## RaOs2O6 (P212121)
r²SCAN results
total spin moment: 0.00 μB/formula unit

## MgGa2GeN4 (I-42m)
HSE06 results
total spin moment: 0.00 μB/formula unit

## Fe3GaGeTe3 (P-3m1)
r²SCAN results
remark: the magnetic order is undecided
total spin moment: 7.10 μB/formula unit

## KLa2RuO6 (C2/m)
HSEsol results
remark: not the ground state
total spin moment: 3.0 μB/formula unit

## LiSiBO4 (C2221)
r²SCAN results
total spin moment: 0.00 μB/formula unit

## LiGaNb2O4 (P63/mmc)
HSE06 results
total spin moment: 0.00 μB/formula unit

## Ni7O8 (Fm-3m)
r2SCAN+U results
total spin moment: 0.00 μB/formula unit

## Co2RuAl2 (C2/m)
PBEsol+SOC results
remark: another spin order may be lower
total spin moment: 2.52 μB/formula unit